According to r2SCAN meta-GGA, the 99Ru Mössbauer spectrum of Fe₂Ru₂Ir₅ (No. 12) has a Ru IS vs. Ru metal of -0.08 mm/s, a Ru Mössbauer quadrupole coupling constant e²qQ of 0.05 mm/s, a ruthenium electric field gradient (V_zz) of 0.70 ×10²¹ V/m² and a Ru-site field-gradient asymmetry parameter of 0.41. At the r2SCAN meta-GGA level, the 99Ru Mössbauer spectrum of Y₃MgRu (No. 69) shows a Ru IS vs. Ru metal of 0.14 mm/s, a Ru Mössbauer quadrupole coupling constant e²qQ of 0.85 mm/s, a ruthenium electric field gradient (V_zz) of 11.0 ×10²¹ V/m² and a Ru-site field-gradient asymmetry parameter of 0.80. According to r2SCAN meta-GGA, the 99Ru Mössbauer spectrum of Zr₂RuSi₂ (No. 12) has a Ru IS vs. Ru metal of -0.20 mm/s, a Ru Mössbauer quadrupole coupling constant e²qQ of 0.34 mm/s, a ruthenium electric field gradient (V_zz) of 4.41 ×10²¹ V/m² and a Ru-site field-gradient asymmetry parameter of 0.03. According to r2SCAN meta-GGA, the 99Ru Mössbauer spectrum of Hf2RuB2 (P4/mbm) has a Ru IS vs. Ru metal of -0.06 mm/s, a Ru Mössbauer quadrupole coupling constant e²qQ of 0.76 mm/s, a ruthenium electric field gradient (V_zz) of 9.80 ×10²¹ V/m² and a Ru-site field-gradient asymmetry parameter of 0.00.